Computed values

1. TiV(BO3)2 (R-3, no. 148): r²SCAN+U total magnetic moment 3.0 μB/formula unit
2. Sr2LaOsO6 (P-1): r2SCAN meta-GGA total magnetic moment 0.00 μB/formula unit
3. rock-salt HfN (Fm-3m): DFT (PBEsol) total magnetic moment 0.00 μB/formula unit
4. Cd3Zn2TeSe4 (Imm2, no. 44): r²SCAN+rVV10 total magnetic moment 0.00 μB/formula unit
5. Y3AlS6 (Pnnm): r2SCAN meta-GGA total magnetic moment 0.00 μB/formula unit
6. CdIn2GeN4 (I-42m, no. 121): r2SCAN meta-GGA total magnetic moment 0.00 μB/formula unit
7. BaTi2HfO6 (R32, no. 155): HSE06 hybrid DFT (remark: another spin order may be lower) total magnetic moment 2.0 μB/formula unit
8. CoNi3V8 (Pm-3m, no. 221): DFT (PBE) (remark: another spin order may be lower) total magnetic moment 1.18 μB/formula unit
9. Sb8Se3S9 (P-1, no. 2): r²SCAN+rVV10 total magnetic moment 0.00 μB/formula unit
10. MgBe2H6 (P21/c, no. 14): r2SCAN meta-GGA total magnetic moment 0.00 μB/formula unit
11. WFeP (Pnma, no. 62): DFT (PBE) total magnetic moment 0.00 μB/formula unit
12. Sr7PbMn4Sb4O24 (I-4, no. 82): r2SCAN meta-GGA total magnetic moment 16.0 μB/formula unit
13. CrPd2Ag (P4/mmm, no. 123): DFT (PBEsol) (remark: other calculations of this phase find no net moment) total magnetic moment 3.39 μB/formula unit
14. Sc2Al (P63/mmc, no. 194): rev-vdW-DF2 total magnetic moment 0.00 μB/formula unit
15. Li8TaO6 (P-1, no. 2): r2SCAN meta-GGA total magnetic moment 0.00 μB/formula unit
16. C14 Laves phase NbFe2: DFT (PBEsol) (remark: doubtful) total magnetic moment 0.41 μB/formula unit
17. Sc3Ag4Al4 (Immm, no. 71): DFT-LDA total magnetic moment 0.00 μB/formula unit
18. La2Hf3 (Cmcm, no. 63): r2SCAN meta-GGA total magnetic moment 0.00 μB/formula unit
19. B2 CoFe (Pm-3m): HISS total magnetic moment 5.0 μB/formula unit
20. KFeF3 (Cmmm, no. 65): r²SCAN+U total magnetic moment 0.00 μB/formula unit
21. ThCdAs2 (P3m1, no. 156): r²SCAN+rVV10 total magnetic moment 0.00 μB/formula unit
22. FePd2Au (P4/mmm, no. 123): r2SCAN meta-GGA total magnetic moment 3.9 μB/formula unit
23. LaCoGe (P4/nmm, no. 129): r2SCAN meta-GGA total magnetic moment 0.00 μB/formula unit
24. Zn2NI (Pnma, no. 62): DFT (PBE) total magnetic moment 0.00 μB/formula unit
25. Ti4WMn5 (P4/mmm, no. 123): rev-vdW-DF2 total magnetic moment 0.00 μB/formula unit
26. Mn2Ni4SnGe (R-3m, no. 166): r2SCAN meta-GGA total magnetic moment 8.87 μB/formula unit
27. TaPt2 (Cmcm, no. 63): r2SCAN meta-GGA total magnetic moment 0.00 μB/formula unit
28. half-Heusler LiGaSn: r2SCAN meta-GGA total magnetic moment 0.00 μB/formula unit
29. Sc2NiSi2 (C2/m): r²SCAN+rVV10 total magnetic moment 0.64 μB/formula unit
30. PaOF3 (R32): r²SCAN+rVV10 total magnetic moment 0.00 μB/formula unit
31. SrFeN2 (P-1, no. 2): r2SCAN meta-GGA total magnetic moment 0.00 μB/formula unit
32. Sr3Fe2O5I2 (I4/mmm, no. 139): r2SCAN meta-GGA total magnetic moment 0.00 μB/formula unit